First-principles data

Task: estimate the DFT-PBEsol result for rock-salt strontium oxide (Fm$\bar{3}$m) (-1% (111) biaxial strain).
Answer: m$_h$* (harmonic average over directions) 0.797 m_e, E$_{strained}$ − E$_{unstrained}$ 2.125 meV atom⁻¹ and avg. in-plane stress (+ = tension) -1.894 GPa

Q: What does SCAN give for delafossite silver indium oxide (R$\bar{3}$m) (remark: doubtful)?
A: The m$_h$* (harmonic average over directions) is 0.893 m_e.

Q: What does PW91 give for zinc-blende CdTe (F-43m) (+3.6% biaxial strain in the (001) plane)?
A: The m$_h$* (harmonic average over directions) is 0.121 m_e.
In experiments on unstrained CdTe (F-43m), the hole mass is 0.63 m_e.

Q: What does TPSS give for HfO$_6$Pb$_2$Sn (Pmm2)?
A: The m$_h$* (harmonic average over directions) is 0.904 m_e.

Task: estimate the GLLB-SC result for ordered Sn$_{0.5}$Si$_{0.5}$O$_2$ (I4$_1$/amd).
Answer: m$_h$* (harmonic average over directions) 3.265 m_e

Q: What does r2SCAN+rVV10 give for alpha-rhombohedral boron (-2% (0001) biaxial strain)?
A: The m$_h$* (harmonic average over directions) is 0.250 m_e, the E$_{strained}$ − E$_{unstrained}$ is 11.19 meV atom⁻¹ and the avg. in-plane stress (+ = tension) is -12.73 GPa.
Measurements on unstrained B (β-rhombohedral, R-3m) find a hole mass of 1.8 m_e.

Task: estimate the PBEsol+D3 result for ordered Ga$_{0.5}$Al$_{0.5}$N (P3m1) (+2% uniaxial strain parallel to [1$\bar{1}$00]).
Answer: m$_h$* (harmonic average over directions) 0.597 m_e

Q: What does DFT-PBE give for HfO$_8$Si$_2$Sn (P3)?
A: The m$_h$* (harmonic average over directions) is 1.587 m_e.

Task: estimate the DFT-r2SCAN result for Se$_{10}$Ta$_3$V (Amm2) (remark: doubtful).
Answer: m$_h$* (harmonic average over directions) 0.724 m_e

Q: What does BLYP give for CdS (cadmium sulfide) (P6$_3$mc)?
A: The m$_h$* (harmonic average over directions) is 0.318 m_e.
Experiment gives CdS (phase not stated) a hole mass of 0.8 m_e (weighted average).

Task: estimate the MS2 result for MgZn3O4 (P-43m).
Answer: m$_h$* (harmonic average over directions) 0.623 m_e

Q: What does PBEsol+D3 give for AlN (aluminum nitride) (-1% (0001) biaxial strain)?
A: The m$_h$* (harmonic average over directions) is 0.658 m_e.

Q: What does DFT-PBE give for cubic BAs (F-43m) (+3% biaxial strain in the (001) plane, other dimensions held)?
A: The m$_h$* (harmonic average over directions) is 0.215 m_e, the E$_{strained}$ − E$_{unstrained}$ is 23.17 meV atom⁻¹ and the avg. in-plane stress (+ = tension) is 8.754 GPa.

Q: What does DFT (LDA) give for ordered CaTe$_{0.5}$S$_{0.5}$ (P4/mmm)?
A: The m$_h$* (harmonic average over directions) is 0.321 m_e.

Q: What does DFT-PBEsol give for ordered Si$_{0.25}$Ge$_{0.75}$O$_2$ (Immm)?
A: The m$_h$* (harmonic average over directions) is 1.265 m_e, the G$_{Hill}$ is 145.2 GPa, the Young's modulus (Voigt–Reuss–Hill average) is 363.2 GPa, the frequency of the highest optical mode at Γ in the computed cell is 847.2 cm⁻¹, the mixing enthalpy with respect to P42/mnm GeO$_2$ and P42/mnm SiO$_2$ is 16.87 meV atom⁻¹ and the Poisson's ratio (Hill) is 0.251.

Task: estimate the DFT-PBE result for Y3In5N8 (Cmm2) (remark: doubtful).
Answer: m$_h$* (harmonic average over directions) 0.528 m_e